Calculated properties

## In$_3$Sr$_5$(001) surface (I4/mcm)
r2SCAN results
remark: on the Sr side of (001), next to In and Sr
energy of N2's fragments side by side in r2SCAN: -1.68 eV